Computed values

orthorhombic TlSrCrF6 (space group No. 74) | r2SCAN+U | conventional cell volume: 591.5 Å³ | number of formula units Z: 4 | volume per atom: 16.43 Å³
Cs7TaP4 (space group Pmn21) | r2SCAN+rVV10 | unit cell volume (24 atoms): 903.8 Å³
cubic LuRu (space group No. 221) | optB88-vdW | volume of the unit cell: 36.70 Å³ | number of formula units Z: 1
Zr4Ti2Ge3 (space group Amm2) | SevenNet-l3i5 (machine-learned potential) | unit cell volume (Z = 2): 348.2 Å³
tetragonal Cd2OTe (space group No. 122) | HSE06 | unit cell volume: 381.0 Å³ | number of formula units Z: 4
CaFe3Ti4O12 (space group Im-3) | r2SCAN+U | unit-cell volume (40 atoms): 418.4 Å³
triclinic Ba2B10O17 (space group No. 2) | r2SCAN+D3 | unit cell volume (58 atoms): 613.1 Å³
BaHo2CuO5 (space group Pnma) | HSE06+D3 | unit cell volume (36 atoms): 469.1 Å³
rock-salt BaO (space group Fm-3m) | PBE0 | conventional cell volume (8 atoms): 169.2 Å³
tetragonal Ta4AsTe4 (space group No. 124) | r2SCAN+rVV10 | unit-cell volume (18 atoms): 536.9 Å³ | volume per atom: 29.83 Å³
orthorhombic Ta2V3 (space group No. 69) | MACE-MPA-0 (machine-learned potential) | volume of the conventional unit cell: 311.8 Å³ | number of formula units Z: 4 | volume per atom: 15.59 Å³
orthorhombic ZnSnSe2 (space group No. 31) | r2SCAN+rVV10 | unit-cell volume (Z = 20): 2009 Å³ | volume per atom: 25.11 Å³